| compound | symmetry | method | enthalpy of formation [eV atom⁻¹] |
|---|---|---|---|
| tetragonal Cu3Be | P4/mmm | r2SCAN meta-GGA | -0.05 |
| orthorhombic NaKAuAs | Ama2 | DFT (PBEsol) | -0.44 |
| ScSe2 | C2/m | r²SCAN0 | -1.70 |
| hexagonal LaNi2In | P63/mmc | DFT (PBEsol) | -0.37 |